Calculated properties

Task: estimate the r2SCAN+rVV10 result for Ge5OSe4 (Pnma).
Answer: magnetic moment 0.00 μB/formula unit

Q: What does r2SCAN meta-GGA give for Cu8Sn3WSe4S8 (Cm)?
A: The magnetic moment is 0.00 μB/formula unit.

Q: What does r2SCANh give for Ga5La3O12 (Ia-3d)?
A: The magnetic moment is 0.00 μB/formula unit.

Task: estimate the r2SCAN+rVV10 result for OsLa4I5 (C2/m).
Answer: magnetic moment 0.00 μB/formula unit

Q: What does r2SCAN meta-GGA give for Al2Fe6C (P4/mmm)?
A: The magnetic moment is 11.92 μB/formula unit.

Task: estimate the r2SCAN+D4 result for BiSbO3 (P4/nmm).
Answer: magnetic moment 0.00 μB/formula unit

Q: What does r2SCAN+rVV10 give for ReAg6Br12 (R-3)?
A: The magnetic moment is 1.05 μB/formula unit.

Task: estimate the LAK result for VCuBr2F (P2/m) (remark: another spin order may be lower).
Answer: magnetic moment 3.0 μB/formula unit

Q: What does r2SCAN meta-GGA give for Rb2K2Ni2O5 (P21/c)?
A: The magnetic moment is 0.00 μB/formula unit.

Task: estimate the r2SCAN meta-GGA result for GaYO2 (P31m).
Answer: magnetic moment 0.00 μB/formula unit

Task: estimate the SCAN result for FeTlH6 (R-3) (remark: not the ground state).
Answer: magnetic moment 2.03 μB/formula unit

Task: estimate the HSE06 hybrid DFT result for SnZn2S4 (I-4).
Answer: magnetic moment 0.00 μB/formula unit